1. Ti2Sn (space group P63/mmc): PBEsol, Reuss's bound at 300 K PBEsol-calculated K$_{Reuss}$ at 300 K 119.2 GPa
2. ZnAl$_7$ (space group Fm$\bar{3}$m, no. 225): PBEsol, Reuss's bound at 300 K PBEsol-calculated K$_{Reuss}$ at 300 K 74 GPa
3. BaC$_6$ (space group P6/mmm, no. 191): PBEsol, Reuss's bound at 300 K PBEsol-calculated K$_{Reuss}$ at 300 K 99.9 GPa
4. rocksalt TmSb: PBEsol, Reuss's bound at 300 K PBEsol-calculated K$_{Reuss}$ at 300 K 66 GPa